Computed values

Y10Si17 [Imm2]; r²SCAN; density of electronic states at εF: 0.20 per eV per atom
Co2VGe [#225]; r²SCAN; density of electronic states at εF: 0.73 per eV per atom
SrRhCu2 [#166]; r²SCAN; density of electronic states at εF: 0.50 per eV per atom
NiPtTe4 [P2/m]; r2SCAN+rVV10; density of electronic states at εF: 0.48 per eV per atom
CaMgAuGa [#12]; r²SCAN; density of electronic states at εF: 0.38 per eV per atom
MnFe5Ni6 [#65]; r²SCAN; density of electronic states at εF: 0.68 per eV per atom
RhCu6 [#166]; r²SCAN; density of electronic states at εF: 0.31 per eV per atom
AuGe [#70]; r²SCAN; density of electronic states at εF: 0.42 per eV per atom
Ni2Al2Si [#59]; r²SCAN; density of electronic states at εF: 0.30 per eV per atom
ZrRh [Cmcm]; r²SCAN; density of electronic states at εF: 0.39 per eV per atom
Nb2Co2Zn [#127]; r²SCAN; density of electronic states at εF: 0.40 per eV per atom
Hf2Ni4ZnIn [P-3m1]; r²SCAN; density of electronic states at εF: 0.69 per eV per atom
Y5CuSe4 [#12]; r²SCAN; density of electronic states at εF: 0.37 per eV per atom
Sc2MnGe2 [#12]; r²SCAN; density of electronic states at εF: 0.31 per eV per atom
Sr2NiIr3Ge4 [#115]; r²SCAN; density of electronic states at εF: 0.56 per eV per atom
ordered TiIn0.2Ga0.8 [#123]; r²SCAN; density of electronic states at εF: 0.64 per eV per atom